Calculated properties

When the point defect Mg_Al in Al4Y2Sr6O15 in C2, monoclinic (multiplicity 4, Wyckoff letter c, fractional position 0.19, 0.05, 0.76) is calculated with r2SCAN with HSE06 band edges, the zero-phonon line for electron capture in charge state 0 is 4.39 eV, the reorganization energy for electron capture by the q = 0 defect is 1.48 eV, the mean phonon energy E_ph for capture of an electron by the 0 charge state is 53 meV, the lower-bound estimate of the Huang–Rhys parameter S for electron trapping in charge state 0 is 27.8, the configuration-coordinate crossing-point barrier for electron capture by the 0 charge state is 1.43 eV and the peak photon energy emitted if electron capture by the 0 charge state is radiative is 2.91 eV. When the point defect Vac_Te in Sb2TeS2 in R3m, rhombohedral is calculated with r2SCAN+rVV10 with HSE06 band edges (remark: further charges may be stable), the zero-phonon line energy E_ZPL for capture of a hole by the defect with charge 0 is 0.53 eV, the Franck–Condon relaxation energy on hole trapping by the 0 charge state is 0.22 eV, the avg. phonon energy (h⁺ capture at q = 0) is 16 meV, the classical hole capture barrier (q = 0) is 0.11 eV, the vertical emission energy for radiative hole capture by the 0 state is 0.31 eV and the FWHM at room temperature of the luminescence from hole capture by a centre of charge 0 is 0.26 eV. We ran r2SCAN+rVV10 with HSE06 band edges on the point defect Vac_Se in tungsten sulfoselenide (WSeS) in P-3m1, trigonal (Wyckoff position 2d (1/3, 2/3, 0.44)) and found that its zero-phonon line energy E_ZPL for capture of a hole by the defect with charge -2 is 0.97 eV, its Franck–Condon relaxation energy on hole trapping by the -2 charge state is 0.04 eV, its vertical emission energy for radiative hole capture by the -2 state is 0.93 eV and its FWHM at room temperature of the luminescence from hole capture by a centre of charge -2 is 0.10 eV. We ran r2SCAN+rVV10 with HSE06 band edges on the point defect Cr_Ge in Ge4Se3S in P-1, triclinic (Wyckoff site 2i, x = 0.24, y = 0.62, z = 0.62) and found that its zero-phonon line energy E_ZPL for capture of a hole by the defect with charge -1 is 1.14 eV, its Franck–Condon relaxation energy on hole trapping by the -1 charge state is 0.17 eV, its avg. phonon energy (h⁺ capture at q = -1) is 19 meV, its lower-bound Huang-Rhys factor for capture of a hole by the defect with charge -1 is 9.4, its classical hole capture barrier (q = -1) is 1.34 eV and its vertical emission energy for radiative hole capture by the -1 state is 0.97 eV. We ran r2SCAN with HSE06 band edges on the point defect S_F in Pr5Si2O17Se3F in P-1, triclinic (remark: further charges may be stable) and found that its zero-phonon line for electron capture in charge state 0 is 3.64 eV, its reorganization energy for electron capture by the q = 0 defect is 1.31 eV, its mean phonon energy E_ph for capture of an electron by the 0 charge state is 51 meV, its lower-bound estimate of the Huang–Rhys parameter S for electron trapping in charge state 0 is 25.5, its configuration-coordinate crossing-point barrier for electron capture by the 0 charge state is 1.04 eV and its peak photon energy emitted if electron capture by the 0 charge state is radiative is 2.33 eV. When the point defect Vac_O in Mo2Zn3O9 in P21/m, monoclinic (2e site (0.34, 0.25, 0.74)) is calculated with r2SCAN with HSE06 band edges (remark: further charges may be stable), the zero-phonon line energy E_ZPL for capture of a hole by the defect with charge 0 is 2.57 eV and the Franck–Condon relaxation energy on hole trapping by the 0 charge state is 1.95 eV. When the point defect Vac_F in PbFCl-type strontium fluorochloride is calculated with r2SCAN with HSE06 band edges, the zero-phonon line energy E_ZPL for capture of a hole by the defect with charge 0 is 5.35 eV, the avg. phonon energy (h⁺ capture at q = 0) is 25 meV and the vertical emission energy for radiative hole capture by the 0 state is 3.96 eV. When the point defect As_S in HfP2S6 in Fdd2, orthorhombic (Wyckoff position 16b at (0.01, 0.23, 0.17)) is calculated with r2SCAN+rVV10 with HSE06 band edges, the zero-phonon line energy E_ZPL for capture of a hole by the defect with charge -1 is 1.77 eV, the Franck–Condon relaxation energy on hole trapping by the -1 charge state is 0.48 eV, the avg. phonon energy (h⁺ capture at q = -1) is 40 meV, the lower-bound Huang-Rhys factor for capture of a hole by the defect with charge -1 is 11.9, the classical hole capture barrier (q = -1) is 0.87 eV and the vertical emission energy for radiative hole capture by the -1 state is 1.29 eV. When the point defect Mg_i in cubic scandium oxide is calculated with r2SCAN with HSE06 band edges (remark: further charges may be stable), the zero-phonon line energy E_ZPL for capture of a hole by the defect with charge +1 is 4.63 eV, the Franck–Condon relaxation energy on hole trapping by the +1 charge state is 1.03 eV, the avg. phonon energy (h⁺ capture at q = +1) is 62 meV, the lower-bound Huang-Rhys factor for capture of a hole by the defect with charge +1 is 16.6, the classical hole capture barrier (q = +1) is 3.14 eV and the vertical emission energy for radiative hole capture by the +1 state is 3.60 eV. When interstitial Pb in Pb2B2O5 in P1 is calculated with r2SCAN with HSE06 band edges (remark: further charges may be stable), the zero-phonon line energy E_ZPL for capture of a hole by the defect with charge +1 is 2.17 eV, the Franck–Condon relaxation energy on hole trapping by the +1 charge state is 0.59 eV, the avg. phonon energy (h⁺ capture at q = +1) is 52 meV, the classical hole capture barrier (q = +1) is 1.07 eV, the vertical emission energy for radiative hole capture by the +1 state is 1.58 eV and the FWHM at room temperature of the luminescence from hole capture by a centre of charge +1 is 0.47 eV. When the point defect Ni_Sn in 1T-tin diselenide in P-3m1, trigonal is calculated with r2SCAN+rVV10 with HSE06 band edges, the zero-phonon line for electron capture in charge state +1 is 1.09 eV, the reorganization energy for electron capture by the q = +1 defect is 0.12 eV, the peak photon energy emitted if electron capture by the +1 charge state is radiative is 0.98 eV and the PL band width W(300 K) for electron capture by the +1 state is 0.18 eV. We ran r2SCAN with HSE06 band edges on the point defect P_i in ZnNaP in P4/nmm, tetragonal and found that its zero-phonon line energy E_ZPL for capture of a hole by the defect with charge 0 is 1.19 eV, its Franck–Condon relaxation energy on hole trapping by the 0 charge state is 0.63 eV, its avg. phonon energy (h⁺ capture at q = 0) is 24 meV, its lower-bound Huang-Rhys factor for capture of a hole by the defect with charge 0 is 25.8, its classical hole capture barrier (q = 0) is 0.13 eV and its vertical emission energy for radiative hole capture by the 0 state is 0.56 eV. We ran r2SCAN with HSE06 band edges on the point defect Vac_Ga in SnGa4S7 in Pc, monoclinic (2a site at (0.5, 0.07, 0.0)) (remark: further charges may be stable) and found that its zero-phonon line for electron capture in charge state -2 is 1.33 eV, its reorganization energy for electron capture by the q = -2 defect is 0.57 eV, its mean phonon energy E_ph for capture of an electron by the -2 charge state is 28 meV, its lower-bound estimate of the Huang–Rhys parameter S for electron trapping in charge state -2 is 20.5, its configuration-coordinate crossing-point barrier for electron capture by the -2 charge state is 0.26 eV and its peak photon energy emitted if electron capture by the -2 charge state is radiative is 0.77 eV. We ran r2SCAN with HSE06 band edges on the vanadium self-interstitial in orthorhombic bismuth vanadate (remark: further charges may be stable) and found that its zero-phonon line energy E_ZPL for capture of a hole by the defect with charge +3 is 2.05 eV, its Franck–Condon relaxation energy on hole trapping by the +3 charge state is 0.85 eV, its avg. phonon energy (h⁺ capture at q = +3) is 68 meV, its lower-bound Huang-Rhys factor for capture of a hole by the defect with charge +3 is 12.5, its classical hole capture barrier (q = +3) is 0.42 eV and its vertical emission energy for radiative hole capture by the +3 state is 1.20 eV. When the point defect Mo_Y in YAG (YAG) is calculated with r2SCAN with HSE06 band edges, the zero-phonon line for electron capture in charge state +2 is 4.05 eV, the reorganization energy for electron capture by the q = +2 defect is 1.14 eV, the mean phonon energy E_ph for capture of an electron by the +2 charge state is 69 meV, the lower-bound estimate of the Huang–Rhys parameter S for electron trapping in charge state +2 is 16.5, the configuration-coordinate crossing-point barrier for electron capture by the +2 charge state is 1.85 eV and the peak photon energy emitted if electron capture by the +2 charge state is radiative is 2.91 eV. We ran r2SCAN+rVV10 with HSE06 band edges on N vacancy in C6H3N2SBr in P-1 (site 2i at 0.31 0.73 0.94) and found that its zero-phonon line energy E_ZPL for capture of a hole by the defect with charge -1 is 2.56 eV, its Franck–Condon relaxation energy on hole trapping by the -1 charge state is 0.22 eV, its avg. phonon energy (h⁺ capture at q = -1) is 83 meV, its classical hole capture barrier (q = -1) is 6.20 eV, its vertical emission energy for radiative hole capture by the -1 state is 2.34 eV and its FWHM at room temperature of the luminescence from hole capture by a centre of charge -1 is 0.33 eV. When Eu on Ba's site in tetragonal BaTiO3 in P4mm is calculated with HSE06 hybrid DFT (remark: By its imaginary polar vibration the perfect crystal would distort at 0 K, and these numbers are for the undistorted form), the zero-phonon line energy E_ZPL for capture of a hole by the defect with charge 0 is 2.37 eV, the Franck–Condon relaxation energy on hole trapping by the 0 charge state is 0.98 eV, the avg. phonon energy (h⁺ capture at q = 0) is 49 meV, the lower-bound Huang-Rhys factor for capture of a hole by the defect with charge 0 is 20.2, the classical hole capture barrier (q = 0) is 0.49 eV and the vertical emission energy for radiative hole capture by the 0 state is 1.39 eV. We ran r2SCAN with HSE06 band edges on the point defect N_S in B3 magnesium sulfide (remark: further charges may be stable) and found that its zero-phonon line for electron capture in charge state 0 is 3.11 eV, its reorganization energy for electron capture by the q = 0 defect is 0.91 eV, its mean phonon energy E_ph for capture of an electron by the 0 charge state is 42 meV, its lower-bound estimate of the Huang–Rhys parameter S for electron trapping in charge state 0 is 21.3, its configuration-coordinate crossing-point barrier for electron capture by the 0 charge state is 1.34 eV and its peak photon energy emitted if electron capture by the 0 charge state is radiative is 2.21 eV. When the point defect Ce_Li in ferroelectric lithium niobate in R3c, rhombohedral is calculated with r2SCAN with HSE06 band edges (remark: further charges may be stable), the zero-phonon line energy E_ZPL for capture of a hole by the defect with charge +2 is 3.17 eV, the Franck–Condon relaxation energy on hole trapping by the +2 charge state is 0.82 eV, the avg. phonon energy (h⁺ capture at q = +2) is 68 meV, the lower-bound Huang-Rhys factor for capture of a hole by the defect with charge +2 is 12.1, the classical hole capture barrier (q = +2) is 1.68 eV and the vertical emission energy for radiative hole capture by the +2 state is 2.35 eV. When the point defect C_O in strontium orthogermanate (Sr2GeO4) in Pna21, orthorhombic (4a site at (0.14, 0.33, 0.61)) is calculated with r2SCAN with HSE06 band edges, the zero-phonon line for electron capture in charge state +4 is 3.17 eV, the reorganization energy for electron capture by the q = +4 defect is 1.51 eV, the mean phonon energy E_ph for capture of an electron by the +4 charge state is 105 meV, the configuration-coordinate crossing-point barrier for electron capture by the +4 charge state is 0.46 eV, the peak photon energy emitted if electron capture by the +4 charge state is radiative is 1.67 eV and the PL band width W(300 K) for electron capture by the +4 state is 0.95 eV. We ran r2SCAN with HSE06 band edges on the point defect Cl_O in barium tetratitanate (BaTi4O9) in Pmmn, orthorhombic (4e site (0.25, 0.6, 0.94)) (remark: further charges may be stable) and found that its zero-phonon line energy E_ZPL for capture of a hole by the defect with charge 0 is 3.83 eV, its Franck–Condon relaxation energy on hole trapping by the 0 charge state is 0.73 eV, its avg. phonon energy (h⁺ capture at q = 0) is 83 meV, its lower-bound Huang-Rhys factor for capture of a hole by the defect with charge 0 is 8.8, its classical hole capture barrier (q = 0) is 3.28 eV and its vertical emission energy for radiative hole capture by the 0 state is 3.10 eV. We ran r2SCAN+rVV10 with HSE06 band edges on the point defect Te_i in HgMg2Te3 in Cc, monoclinic (remark: further charges may be stable) and found that its zero-phonon line for electron capture in charge state +2 is 1.66 eV, its reorganization energy for electron capture by the q = +2 defect is 0.66 eV, its peak photon energy emitted if electron capture by the +2 charge state is radiative is 1.00 eV and its PL band width W(300 K) for electron capture by the +2 state is 0.44 eV. When the point defect Sb_i in GeSb4S7 in P21/m, monoclinic is calculated with r2SCAN+rVV10 with HSE06 band edges (remark: further charges may be stable), the zero-phonon line energy E_ZPL for capture of a hole by the defect with charge -1 is 1.04 eV, the Franck–Condon relaxation energy on hole trapping by the -1 charge state is 0.26 eV, the avg. phonon energy (h⁺ capture at q = -1) is 25 meV, the lower-bound Huang-Rhys factor for capture of a hole by the defect with charge -1 is 10.5, the classical hole capture barrier (q = -1) is 0.58 eV and the vertical emission energy for radiative hole capture by the -1 state is 0.78 eV. When the point defect N_O in Tl2I3O9 in P-1, triclinic (Wyckoff site 2i, x = 0.47, y = 0.62, z = 0.81) is calculated with r2SCAN with HSE06 band edges (remark: further charges may be stable), the zero-phonon line energy E_ZPL for capture of a hole by the defect with charge -1 is 1.63 eV, the Franck–Condon relaxation energy on hole trapping by the -1 charge state is 0.81 eV, the avg. phonon energy (h⁺ capture at q = -1) is 55 meV, the classical hole capture barrier (q = -1) is 0.21 eV, the vertical emission energy for radiative hole capture by the -1 state is 0.82 eV and the FWHM at room temperature of the luminescence from hole capture by a centre of charge -1 is 0.56 eV.